Crystal, Symmetry, Functional, Result
BaLa2Pt, R-3m, PBEsol, unit cell volume (hexagonal axes) 463.8 Å³; number of formula units Z 3
Sc4LiAg3, P4/mmm, r2SCAN, unit cell volume (8 atoms) 161.3 Å³; volume per atom 20.17 Å³